Task: estimate the r2SCAN+rVV10 result for BPS4 in I222.
Answer: unit cell volume 260.4 Å³ and number of formula units Z 2

Q: What does r2SCAN+rVV10 give for the strontium calcium copper telluride SrCaCuTe3 in Cmcm, no. 63?
A: The unit cell volume is 715.0 Å³, the number of formula units Z is 4 and the volume per atom is 29.79 Å³.

Task: estimate the PBE result for HgZn3S3Se in P3m1, no. 156.
Answer: unit cell volume 180.2 Å³, number of formula units Z 1 and volume per atom 22.53 Å³

Q: What does r2SCAN give for Mn2As3P5 in P1, no. 1?
A: The unit cell volume is 157.6 Å³ and the number of formula units Z is 1.

Q: What does SevenNet-l3i5+D3(BJ) (machine-learned potential) give for SbAsO2F2 in P1, no. 1?
A: The unit cell volume (Z = 1) is 101.3 Å³ and the volume per atom is 16.89 Å³.

Task: estimate the r2SCAN result for the La-Ni compound LaNi8 in C2/m, no. 12.
Answer: unit cell volume (Z = 4) 472.7 Å³

Q: What does r2SCAN+rVV10 give for Rb4H4Te2O10·10H2O in P-1, no. 2?
A: The unit cell volume (50 atoms) is 513.5 Å³.

Task: estimate the HSE06 result for Cu2Ga2SeS3 in C2, no. 5.
Answer: unit cell volume 315.2 Å³, number of formula units Z 2 and volume per atom 19.70 Å³

Q: What does PBE give for ordered Ga0.5Al0.5As in P3m1, no. 156?
A: The unit cell volume is 189.2 Å³, the number of atoms in the cell is 8 and the volume per atom is 23.65 Å³.

Task: estimate the r2SCAN+U+rVV10 result for Ga2SnVO4 in P2/c.
Answer: unit cell volume 953.0 Å³, number of atoms in the cell 64 and volume per atom 14.89 Å³

Task: estimate the SOGGA result for Sn3Ge3Se3STe2 in Cm, no. 8.
Answer: unit cell volume (Z = 2) 591.2 Å³

Q: What does HSE06 give for ordered Hf0.5Ti0.5MoWO9 in I4mm, no. 107 (remark: doubtful: the cells may be in different spin or electronic states, so their differences needn't come from the stated change)?
A: The unit cell volume is 697.9 Å³ and the number of atoms in the cell is 48.

Task: estimate the LDA result for LiBaN in P42/mmc.
Answer: unit cell volume (Z = 2) 117.2 Å³

Task: estimate the r2SCAN result for the Zr-Pt compound ZrPt7 in Fm-3m, no. 225.
Answer: unit cell volume 507.2 Å³ and number of atoms in the cell 32

Q: What does rVV10 give for C10H8BF2N2 in P-1?
A: The unit cell volume is 436.6 Å³ and the number of formula units Z is 2.

Task: estimate the PBEsol result for the potassium silver oxide KAgO2 in Cmcm, no. 63.
Answer: unit cell volume (Z = 4) 299.9 Å³

Task: estimate the r2SCAN result for the strontium bismuth oxide SrBi2O6 in P-31m, no. 162.
Answer: unit cell volume (Z = 1) 144.3 Å³

Q: What does HSE06 give for the hafnium cobalt oxide Hf3CoO in Cmcm, no. 63?
A: The unit cell volume is 307.6 Å³ and the number of formula units Z is 4.

Q: What does PBE give for the lithium iridium fluoride LiIrF6 in R-3, no. 148?
A: The unit cell volume (hexagonal axes) is 328.9 Å³ and the number of atoms in the cell is 24.

Q: What does r2SCAN give for Rb2TiBrCl5 in I4mm, no. 107?
A: The unit cell volume is 518.0 Å³, the number of atoms in the cell is 18 and the volume per atom is 28.78 Å³.

Q: What does PET-OMat-S (machine-learned potential) give for ordered In0.6Ga0.4Sb in R3m, no. 160?
A: The unit cell volume (hexagonal axes, 30 atoms) is 1019 Å³.

Q: What does r2SCAN give for In3C2F in P-1, no. 2?
A: The unit cell volume is 923.5 Å³, the number of atoms in the cell is 48 and the volume per atom is 19.24 Å³.

Q: What does PET-OMat-S (machine-learned potential) give for ordered Sr0.5Ca0.5Zn2P2 in C2/m, no. 12?
A: The unit cell volume is 404.0 Å³ and the number of atoms in the cell is 20.

Q: What does PET-OMat-S (machine-learned potential) give for the iron aluminum fluoride FeAlF5 in Immm, no. 71?
A: The unit cell volume is 172.6 Å³ and the number of atoms in the cell is 14.